[PBEsol+SOC] Be₂SiGeP₃Sb in P1, no. 1: theoretical band-gap energy = 0.23 eV
[DFT-r2SCAN] ZnF3 in R-3c: volume magnetization μ_0M = 0.24 T, spin polarization at E_F = -97 %
[DFT-PBEsol] GePbC in I4₁md, no. 109: theoretical band-gap energy = 0.00 eV
[DFT-r2SCAN] Rh3ZnC in Pm-3m: interband ε_2 at 0.5 eV = 14, interband ε_2 at 0.75 eV = 21, interband ε_2 at 1 eV = 26, interband ε_2 at 1.25 eV = 27, interband ε_2 at 1.5 eV = 30, interband ε_2 at 2 eV = 33
[r2SCAN+rVV10] Fm-3m Cu(100) on Fm-3m MgS(100) (remark: this method failed a lab check: work of separation): work of interfacial separation = 0.973 J/m^2
[DFT-r2SCAN] CoRuSi in P4/nmm: bulk modulus K = 227 GPa
[r2SCAN+rVV10] monolayer MoSSe (S side down) on a Ti(112̄0) electrode (remark: the sheet didn't stay whole): unrelaxed work of separation W_sep = 4.814 J/m^2, interface distance d = 1.418 Å, work function Φ of the contact = 3.330 eV, vacuum-level shift ΔE_vac upon sheet adsorption = 1.299 eV
[r2SCAN+rVV10] Tl₂BeCl₄ in Pnma, no. 62: bulk modulus K = 23 GPa
[r2SCAN+U] NiPtHfO₆ in P4₂nm, no. 102: vibrational free energy at 50 K = 67 meV per atom, vibrational free energy at 100 K = 65 meV per atom, vibrational free energy at 200 K = 56 meV per atom, vibrational free energy at 298 K = 39 meV per atom, vibrational free energy at 600 K = -47 meV per atom, vibrational free energy at 1000 K = -217 meV per atom
[DFT-HSE06] wurtz-kesterite Ag₂ZnSiS₄ (010) surface, terminated by S over AgZnS, from the bulk band edges: surface ionization potential = 6.68 eV
[DFT-r2SCAN] a-Al₃NO₃, Cl(N) defect, average over sites (remark: the same calculation in HSE06 failed its lab check in oxides; a learned potential made the glass): (+2/+1) CTL above the VBM = 2.86 eV, (+1/0) CTL above the VBM = 2.64 eV, (+2/0) CTL above the VBM = 2.75 eV
[r2SCAN+rVV10] La₃RuBi in P6₃/mmc, no. 194, Mössbauer hyperfine parameters of 99Ru: δ(Ru) relative to metallic Ru = 0.28 mm/s, Ru quadrupole coupling constant = -0.93 mm/s, electric field gradient V_zz at Ru = -12.0 ×10²¹ V/m², asymmetry parameter of the electric field gradient at Ru = 0.00
[r2SCAN+U] CoMnCr₂O₆ in R3, no. 146: volume magnetization μ_0M = 0.72 T
[DFT-r2SCAN] CsIrHF₆ in P1, no. 1: m*_h (20° off [11̄1]) = 36 mₑ
[r2SCAN+rVV10 with HSE06 band edges] ordered Mg₀.₅Zn₀.₅Se in P4̄m2, no. 115, Zn(Se) defect, at the allowed chemical potentials that minimize its formation energy (remark: further charges may be stable): defect formation energy of the +4 charge state for E_F at the valence band edge = -0.37 eV, defect formation energy of the +3 charge state for E_F at the valence band edge = -0.13 eV, defect formation energy of the +2 charge state for E_F at the valence band edge = -0.03 eV, defect formation energy of the +1 charge state for E_F at the valence band edge = 1.40 eV, defect formation energy of the 0 charge state for E_F at the valence band edge = 3.17 eV, defect formation energy of the -1 charge state for E_F at the valence band edge = 5.92 eV
[r2SCAN+rVV10] C₆H₄BrNO₂Pb in C2/c, no. 15: E above hull = 196 meV per atom, cohesive energy per atom = 5.10 eV atom⁻¹, mass density = 3.55 g/cc, energy of formation including the spin-orbit interaction = -0.371 eV atom⁻¹
[DFT-r2SCAN] Ca₄Pd₃Si in Pmm2, no. 25: single-crystal elastic constant C44 = 23.4 GPa, single-crystal elastic constant C55 = 25.4 GPa, single-crystal elastic constant C66 = 25.9 GPa
[r2SCAN+U] PbInMoF6 in P-31c: electron effective mass in the ab plane = 1.1 mₑ, electron mass parallel to the c-axis = 1.2 mₑ
[DFT-r2SCAN] KCu₂Sb₂ in C2/m, no. 12: theoretical band-gap energy = 0.00 eV
[r2SCAN+D3(BJ)-ATM] HfNbCN in P4mm, P substituting for N (site 1 of 4), 25% P: electronic density of states near the Fermi level (within about 0.4 eV) = 0.325 states/eV per atom
[DFT-HSE06] InY₂Ag in P4/mmm, no. 123: atomic volume = 25.4 Å^3/atom
[DFT-HSE06] ZrSiO₄ in I4₁/amd, no. 141, Nb(Zr) defect: zero-phonon line for hole capture in charge state 0 = 3.60 eV, E_rel (h⁺ capture at q = 0) = 0.90 eV, mean phonon energy of the q → q + 1 hole-capture transition with q = 0 = 96 meV, lower-bound Huang-Rhys factor for capture of a hole by the defect with charge 0 = 9.4, classical activation energy for non-radiative capture of a hole by the defect with charge 0 = 2.02 eV, peak emission energy E_em for hole capture at charge 0 (if radiative) = 2.70 eV
[r2SCAN+rVV10] NdPO₄(010)/Si(110) interface: work of interfacial separation = 0.758 J/m^2, shortest interfacial contact distance = 1.78 Å, interface dipole = -0.903 eV
[DFT-r2SCAN] RbK₂AgF₄ in Cmcm, no. 63: hole effective mass along a = 1.8 mₑ
[DFT-r2SCAN] TaNb12Pt3 in Pmmm: 450 nm reflectance = 64 %, 550 nm reflectance = 66 %, 633 nm reflectance = 66 %, 650 nm reflectance = 66 %
[r2SCAN+rVV10] HgOsCl6 in C2/c: ΔH_f = -0.72 eV atom⁻¹
[CCSD(T) embedded in RPA+] rhombohedral LaAlO₃, migration of the O vacancy, q=+2 (remark: not checked against measurements): E_mig for a single NN jump of 2.68 Å = 0.73 eV
[r2SCAN with HSE06's shift] a-GeTeSe (atomic ratio Ge:Te:Se = 22:30:48) (remark: a learned potential made the glass; this method failed a lab check: Tauc gap, between like materials): theoretical optical band gap E_g from the Tauc plot = 1.039 eV
[DFT-r2SCAN] Eu₂GeOsO₈ in C2, no. 5, calculated at 600 K: lattice thermal conductivity along the a axis within a single 100 nm grain = 1.9 W m⁻¹ K⁻¹, phonon thermal conductivity in the b direction inside one 100 nm grain = 1.4 W m⁻¹ K⁻¹, c-axis κ_ph within one 100 nm crystallite = 2.0 W m⁻¹ K⁻¹
[r2SCAN+rVV10] TiSiTe₃ in R3̄, no. 148: theoretical energy band gap of an isolated layer = 0.38 eV, theoretical monolayer direct band gap = 0.42 eV, theoretical energy gap of an isolated layer including spin–orbit effects = 0.38 eV
[r2SCAN with spin–orbit coupling] layered LiNbO₂: undoped Seebeck coefficient at 900 K in the density-of-states scattering model = 982 μV/K
[r2SCAN with spin–orbit coupling] La3SnO6 in Cmc21 (remark: The undoped crystal's own electrons and holes change the coefficient by 10 μV/K or more up to 10²⁰ per cm³ at 300 K, up to 10²⁰ at 600 K and up to 10²¹ at 900 K, and the second set's often at heavier doping and lower temperature too. Those values, of which some even have their sign reversed, hang on the overlap, and on giving electrons and holes the same relaxation time. r2SCAN can close a real gap. HSE06 gives these bands no gap): undoped Seebeck coefficient at 300 K in the density-of-states scattering model = 0 μV/K, undoped Seebeck coefficient at 600 K in the density-of-states scattering model = 1 μV/K, undoped Seebeck coefficient at 900 K in the density-of-states scattering model = 2 μV/K